Computed values

## tetragonal ZnGa2SiAs4 (I-42m), T/K = 600
r2SCAN results
cubic forces at classical thermal displacements percent of harmonic: 23
four phonon percent of heat carrying phonons scattering: 17
tunnelling percent of conductivity: 2